Simulation summary

1. Cs₂POF₅ (I4mm): SevenNet-l3i5 (machine-learned potential) unit cell volume 369.9 Å³, number of atoms in the cell 18
2. BiSb₃Te₆ (Imm2): PET-OMAD-S (machine-learned potential) unit cell volume 622.9 Å³, number of formula units Z 2
3. MgAl₂Si₂ (P3̄m1): DFT-r2SCAN unit cell volume 95.40 Å³, number of atoms in the cell 5
4. Zr3Ge3N8 (R-3m): DFT-PBEsol unit cell volume (hexagonal axes, Z = 3) 495.6 Å³
5. Cd₂HfTiO₆ (R3): DFT-HSE06 unit cell volume (hexagonal axes) 374.7 Å³, number of formula units Z 3, volume per atom 12.49 Å³
6. MoMn₃As₃ (P1̄): r2SCAN+rVV10 unit cell volume 934.6 Å³, number of formula units Z 8
7. rock-salt ScN: DFT-PBE unit cell volume (8 atoms) 91.77 Å³
8. brannerite-type MgV₂O₆ (C2/m): DFT-PBEsol unit cell volume (18 atoms) 198.2 Å³
9. CoNi2Pd (R-3m): DFT-HSE06 (remark: doubtful: the cells may be in different spin or electronic states, so their differences needn't come from the stated change) unit cell volume (hexagonal axes, Z = 3) 157.4 Å³
10. Ag₂HgSnTe₄ (Fmm2): DFT-PBEsol unit cell volume (32 atoms) 1053 Å³
11. GaHF₂ (P4/mmm): DFT (LDA) unit cell volume 48.18 Å³, number of formula units Z 1
12. GaAl₂BN₄ (Pm): DFT-PBE unit cell volume (Z = 1) 77.35 Å³
13. ordered NbS₀.₇₅SeTe₀.₂₅ (Cm): rev-vdW-DF2 unit cell volume (24 atoms) 523.4 Å³
14. Mg2MnAs2 (P-3m1): r2SCAN+rVV10 unit cell volume 102.6 Å³, number of atoms in the cell 5
15. ordered Ga₀.₄Al₀.₆N (R3m): PET-OMat-S (machine-learned potential) unit cell volume (hexagonal axes) 332.6 Å³, number of atoms in the cell 30, volume per atom 11.09 Å³
16. Ag₂₁Al₂Sn (Immm): MACE-MPA-0 (machine-learned potential) unit cell volume (48 atoms) 864.0 Å³
17. HfTa3Ga4Sb4 (I4mm): OFR2 unit cell volume (Z = 2) 461.4 Å³, volume per atom 19.22 Å³
18. ZrO₂ (Pnma): DFT-PBE unit cell volume (12 atoms) 177.3 Å³, volume per atom 14.78 Å³
19. LiSc7Zn8 (Pm-3m): DFT-r2SCAN unit cell volume 289.1 Å³, number of atoms in the cell 16, volume per atom 18.07 Å³
20. Mg₄CrN₄Se (I4̄): r2SCAN+rVV10 unit cell volume (Z = 2) 274.4 Å³
21. Mg2AsO5 (Pnnm): SevenNet-0 (machine-learned potential) unit cell volume 438.9 Å³, number of formula units Z 4
22. Ag₄TeS₅ (I4/m): CHGNet 0.3.0 (machine-learned potential) unit cell volume 405.4 Å³, number of formula units Z 2
23. In₃GaTe₄ (P3m1): PBE+D3(BJ) unit cell volume 271.7 Å³, number of formula units Z 1
24. Ru₃Pd₃Al₅Ge (Cmm2): PET-OMAD-S (machine-learned potential) unit cell volume (24 atoms) 325.4 Å³